Calculated properties

| crystal | space group | theory | result | lab value |
|---|---|---|---|---|
| Na2BaSrBr6 | R3, No. 146 | r2SCAN+rVV10 | electron density of states mass 0.36 m_e; effective density of conduction states at 300 K 5.5e+18 per cm³; distance to the next conduction band 1.03 eV; hole mass 5.0 m_e; hole density of states mass 4.6 m_e; effective density of valence states at 300 K 2.5e+20 per cm³ | - |
| HgAu2Te2 | C2/m, No. 12 | r2SCAN+rVV10 | electron density of states mass 0.32 m_e; effective density of conduction states at 300 K 4.5e+18 per cm³; distance to the next conduction band 1.84 eV; hole mass 0.16 m_e; hole density of states mass 0.42 m_e; effective density of valence states at 300 K 6.9e+18 per cm³ | - |
| RhTaO4 | I41md | r2SCAN | electron density of states mass 3.8 m_e; effective density of conduction states at 300 K 1.9e+20 per cm³; distance to the next conduction band 0.26 eV; hole mass 1.6 m_e; hole density of states mass 2.5 m_e; effective density of valence states at 300 K 9.7e+19 per cm³ | - |
| grossite (monocalcium dialuminate) | - | r2SCAN | electron density of states mass 0.46 m_e; effective density of conduction states at 300 K 7.8e+18 per cm³; distance to the next conduction band 2.17 eV; hole mass 5.6 m_e; hole density of states mass 7.3 m_e; effective density of valence states at 300 K 5e+20 per cm³ | - |
| AgFe(SO4)2 | C2/m, No. 12 | r2SCAN+U | electron density of states mass 25 m_e; effective density of conduction states at 300 K 3.2e+21 per cm³; distance to the next conduction band of its spin 0.05 eV; hole mass 7.4 m_e; hole density of states mass 11 m_e; effective density of valence states at 300 K 9.6e+20 per cm³ | - |
| Fr3TcO3 | P21/m, No. 11 | r2SCAN+rVV10 | electron density of states mass 1.0 m_e; effective density of conduction states at 300 K 2.5e+19 per cm³; distance to the next conduction band of its spin 0.09 eV; hole mass 11 m_e; hole density of states mass 9.6 m_e; effective density of valence states at 300 K 7.5e+20 per cm³ | - |
| SrMg2Bi2 | P-3m1, No. 164 | r2SCAN+rVV10 | electron density of states mass 0.28 m_e; effective density of conduction states at 300 K 3.7e+18 per cm³; distance to the next conduction band 0.30 eV; hole mass 0.44 m_e; hole density of states mass 0.96 m_e; effective density of valence states at 300 K 2.3e+19 per cm³ | - |
| CdS | R3m | r2SCAN+rVV10 | electron density of states mass 0.16 m_e; effective density of conduction states at 300 K 1.6e+18 per cm³; distance to the next conduction band 0.80 eV; hole mass 1.2 m_e; hole density of states mass 2.1 m_e; effective density of valence states at 300 K 7.4e+19 per cm³ | CdS (P63mc): hole mass 0.8 m_e (density-of-states) |
| NaNpI6 | R-3, No. 148 | r2SCAN+rVV10 | electron density of states mass 5.0 m_e; effective density of conduction states at 300 K 2.8e+20 per cm³; distance to the next conduction band of its spin 0.01 eV; hole mass 9.3 m_e; hole density of states mass 11 m_e; effective density of valence states at 300 K 8.8e+20 per cm³ | - |
| C16H18RuS2 | P-1, No. 2 | r2SCAN+rVV10 | electron density of states mass 3.9 m_e; effective density of conduction states at 300 K 1.9e+20 per cm³; distance to the next conduction band 0.09 eV; hole mass 13 m_e; hole density of states mass 7.3 m_e; effective density of valence states at 300 K 5e+20 per cm³ | - |
| Sr4CoRe2O12 | R-3m, No. 166 | r2SCAN+U | electron density of states mass 2.7 m_e; effective density of conduction states at 300 K 1.1e+20 per cm³; distance to the next conduction band of its spin 0.02 eV; hole mass 6.3 m_e; hole density of states mass 7.5 m_e; effective density of valence states at 300 K 5.1e+20 per cm³ | - |
| NaTl2CrF6 | Fm-3m | r2SCAN+U | electron density of states mass 1.1 m_e; effective density of conduction states at 300 K 2.7e+19 per cm³; distance to the next conduction band of its spin 0.58 eV; distance to the conduction bottom of the other spin 0.47 eV; hole mass 5.1 m_e; hole density of states mass 6.5 m_e | - |
| RbUBr5 | C2/c, No. 15 | r2SCAN+U | electron density of states mass 15 m_e; effective density of conduction states at 300 K 1.4e+21 per cm³; distance to the next conduction band of its spin 0.21 eV; hole mass 20 m_e; hole density of states mass 9.0 m_e; effective density of valence states at 300 K 6.8e+20 per cm³ | - |
| C6H13O3PSe | Cc | r2SCAN+rVV10 | electron density of states mass 4.1 m_e; effective density of conduction states at 300 K 2.1e+20 per cm³; distance to the next conduction band 0.02 eV; hole density of states mass 23 m_e; effective density of valence states at 300 K 2.7e+21 per cm³; distance to the next valence band 0.00 eV | - |
| K2(OH)Cl | P21/m, No. 11 | r2SCAN | electron density of states mass 0.47 m_e; effective density of conduction states at 300 K 8.2e+18 per cm³; distance to the next conduction band 1.71 eV; hole mass 26 m_e; hole density of states mass 22 m_e; effective density of valence states at 300 K 2.5e+21 per cm³ | - |
| Ba2SrReO6 | R-3, No. 148 | r2SCAN | electron density of states mass 4.0 m_e; effective density of conduction states at 300 K 2e+20 per cm³; distance to the next conduction band of its spin 0.00 eV; distance to the conduction bottom of the other spin 0.11 eV; hole mass 2.8 m_e; hole density of states mass 7.8 m_e | - |
| cubic ye'elimite (tetracalcium trialuminate sulfate) | - | r2SCAN | electron density of states mass 0.51 m_e; effective density of conduction states at 300 K 9.1e+18 per cm³; distance to the next conduction band 1.89 eV; hole mass 3.1 m_e; hole density of states mass 3.0 m_e; effective density of valence states at 300 K 1.3e+20 per cm³ | - |
| AgCd2GaSe2S2 | Cm, No. 8 | r2SCAN+rVV10 | electron density of states mass 0.15 m_e; effective density of conduction states at 300 K 1.5e+18 per cm³; distance to the next conduction band 1.56 eV; hole mass 0.56 m_e; hole density of states mass 1.0 m_e; effective density of valence states at 300 K 2.6e+19 per cm³ | - |
| V2O2(CN2) | P-3m1, No. 164 | r2SCAN | electron density of states mass 1.8 m_e; effective density of conduction states at 300 K 6.1e+19 per cm³; distance to the next conduction band of its spin 0.57 eV; distance to the conduction bottom of the other spin 0.86 eV; hole mass 2.2 m_e; hole density of states mass 5.2 m_e | - |
| Ba2YV2F11 | P32, No. 145 | r2SCAN+U | electron density of states mass 0.58 m_e; effective density of conduction states at 300 K 1.1e+19 per cm³; distance to the next conduction band of its spin 0.32 eV; distance to the conduction bottom of the other spin 0.02 eV; hole density of states mass 25 m_e; effective density of valence states at 300 K 3.1e+21 per cm³ | - |
| Na4ScNp3S8 | R-3m, No. 166 | r2SCAN | electron density of states mass 0.33 m_e; effective density of conduction states at 300 K 4.7e+18 per cm³; distance to the next conduction band of its spin 0.09 eV; distance to the conduction bottom of the other spin 0.39 eV; hole mass 1.3 m_e; hole density of states mass 2.7 m_e | - |
| LISe | R-3m, No. 166 | r2SCAN | electron density of states mass 0.89 m_e; effective density of conduction states at 300 K 2.1e+19 per cm³; distance to the next conduction band 2.68 eV; hole mass 0.67 m_e; hole density of states mass 3.7 m_e; effective density of valence states at 300 K 1.8e+20 per cm³ | - |
| NaTlPuBr6 | P-31c, No. 163 | r2SCAN+rVV10 | electron density of states mass 13 m_e; effective density of conduction states at 300 K 1.2e+21 per cm³; distance to the next conduction band of its spin 0.00 eV; distance to the conduction bottom of the other spin 1.19 eV; hole mass 1.0 m_e; hole density of states mass 0.64 m_e | - |
| NaBaP3O9 | P212121 | r2SCAN | electron density of states mass 0.52 m_e; effective density of conduction states at 300 K 9.3e+18 per cm³; distance to the next conduction band 0.81 eV; hole density of states mass 30 m_e; effective density of valence states at 300 K 4.1e+21 per cm³; distance to the next valence band 0.00 eV | - |
| C6H8N4S | C2/c, No. 15 | r2SCAN+rVV10 | electron density of states mass 6.0 m_e; effective density of conduction states at 300 K 3.7e+20 per cm³; distance to the next conduction band 0.00 eV; hole mass 9.6 m_e; hole density of states mass 9.1 m_e; effective density of valence states at 300 K 6.8e+20 per cm³ | - |
| Li3RaP2 | C2/m, No. 12 | r2SCAN | electron density of states mass 1.6 m_e; effective density of conduction states at 300 K 4.9e+19 per cm³; distance to the next conduction band 0.84 eV; hole mass 0.81 m_e; hole density of states mass 1.8 m_e; effective density of valence states at 300 K 5.8e+19 per cm³ | - |
| Cs2VF6 | Immm | r2SCAN+U | electron density of states mass 13 m_e; effective density of conduction states at 300 K 1.2e+21 per cm³; distance to the next conduction band of its spin 0.00 eV; distance to the conduction bottom of the other spin 0.72 eV; hole density of states mass 18 m_e; effective density of valence states at 300 K 1.9e+21 per cm³ | - |
| GdInPo2 | R-3m, No. 166 | r2SCAN+rVV10 | electron density of states mass 1.6 m_e; effective density of conduction states at 300 K 5.3e+19 per cm³; distance to the next conduction band of its spin 0.09 eV; hole mass 0.21 m_e; hole density of states mass 0.22 m_e; effective density of valence states at 300 K 2.6e+18 per cm³ | - |
| TlCeTeS | R3m | r2SCAN+rVV10 | electron density of states mass 15 m_e; effective density of conduction states at 300 K 1.5e+21 per cm³; distance to the next conduction band of its spin 0.06 eV; hole density of states mass 23 m_e; effective density of valence states at 300 K 2.7e+21 per cm³; distance to the next valence band of its spin 0.58 eV | - |
| Ag4HfTe4 | I-42m, No. 121 | r2SCAN+rVV10 | electron density of states mass 1.7 m_e; effective density of conduction states at 300 K 5.5e+19 per cm³; distance to the next conduction band 0.08 eV; hole mass 1.2 m_e; hole density of states mass 2.8 m_e; effective density of valence states at 300 K 1.2e+20 per cm³ | - |
| olivine-type Mg2SnSe4 | - | r2SCAN+rVV10 | electron density of states mass 0.85 m_e; effective density of conduction states at 300 K 2e+19 per cm³; distance to the next conduction band 0.06 eV; hole mass 1.6 m_e; hole density of states mass 3.6 m_e; effective density of valence states at 300 K 1.7e+20 per cm³ | - |
| C4H4B2N20 | P-1, No. 2 | r2SCAN+rVV10 | electron density of states mass 7.4 m_e; effective density of conduction states at 300 K 5.1e+20 per cm³; distance to the next conduction band 1.48 eV; hole mass 19 m_e; hole density of states mass 13 m_e; effective density of valence states at 300 K 1.2e+21 per cm³ | - |